Calculated properties

Calculations on turquoise (CuAl$_{6}$(PO$_{4}$)$_{4}$(OH)$_{8}$·4H$_{2}$O) with r2SCAN meta-GGA yield a local magnetic moment on Cu of 0.69 μ_B. Calculations on AlBi2Y5 (space group Pbam, orthorhombic) with r2SCAN+rVV10 yield a local magnetic moment on Al of -0.08 μ_B and a local magnetic moment on Bi of -0.04 μ_B. With r2SCAN+U, we obtain for EuNpO$_{3}$ (space group Pnma) a local magnetic moment on Eu of 6.61 μ_B and a local magnetic moment on Np of 2.73 μ_B. Calculations on CuNiFe$_{4}$O$_{8}$ (space group C2/m) with r2SCAN+U yield a local magnetic moment on Cu of 0.67 μ_B and a local magnetic moment on Ni of 1.65 μ_B. With r2SCAN meta-GGA, we obtain for PaNpN2Se (space group I4mm) a local magnetic moment on Pa of 0.17 μ_B, a local magnetic moment on Np of 3.16 μ_B and a local magnetic moment on N of -0.06 μ_B. Calculations on Ca$_{2}$Cu(PO$_{4}$)$_{2}$ (space group P-1) with r2SCAN meta-GGA yield a local magnetic moment on Cu of 0.70 μ_B. With r2SCAN+U, we obtain for RbPb2CeBr8 (space group P2/m) a local magnetic moment on Ce of 1.01 μ_B. Calculations on Cs2Cu3CrF12 (space group R-3m) with r2SCAN+U yield a local magnetic moment on Cr of 2.32 μ_B. Calculations on Li$_{4}$PdIrO$_{6}$ (space group C2) with r2SCAN meta-GGA yield a local magnetic moment on Ir of 0.47 μ_B. With r2SCAN meta-GGA, we obtain for CoNiPt$_{2}$ (space group Pmmm) a local magnetic moment on Co of 2.23 μ_B, a local magnetic moment on Ni of 0.97 μ_B and a local magnetic moment on Pt of 0.38 μ_B. Calculations on Mn$_{2}$FeNi$_{9}$ (space group P4/mmm) with r2SCAN meta-GGA yield a local magnetic moment on Mn of 3.55 μ_B and a local magnetic moment on Fe of 3.16 μ_B. Calculations on Sr5In2Ge (space group I4/mcm) with r2SCAN meta-GGA yield a local magnetic moment on In of 0.06 μ_B. With r2SCAN meta-GGA, we obtain for CoPd6Zn (space group P4/mmm) a local magnetic moment on Co of 2.31 μ_B. With r2SCAN+U, we obtain for CsV4Se8O24Cl (space group I4) a local magnetic moment on V of 0.72 μ_B. With r2SCAN+rVV10, we obtain for Ba$_{4}$Co$_{2}$S$_{4}$I$_{5}$ (space group I4/m) a local magnetic moment on S of 0.05 μ_B. Calculations on Ni$_{2}$MnAl (space group I4/mmm) with r2SCAN meta-GGA yield a local magnetic moment on Ni of 0.64 μ_B, a local magnetic moment on Mn of 3.62 μ_B and a local magnetic moment on Al of -0.04 μ_B.